crystal & symmetry & system & method & r²SCAN+rVV10 κ$_l$,avg at room temperature [W/(m·K)] & smallest principal value of the lattice thermal conductivity tensor at room temperature from the Boltzmann transport equation with r²SCAN [W/(m·K)] & lattice thermal conductivity anisotropy ratio κ$_{max}$/κ$_{min}$ at room temperature (BTE, r2SCAN) & mean relative spectral width of the phonon modes at room temperature from Boltzmann transport theory at the r²SCAN level [%] & Wigner coherence term as a fraction of the total lattice thermal conductivity at room temperature (r2SCAN, Boltzmann transport) [%] \\
\hline
Mg$_3$SbN & Pm-3m, #221 & temperature: 300 & Boltzmann equation in r²SCAN+rVV10 & 9.15 & 9.15 & 1.00 & 1.4 & 3 \\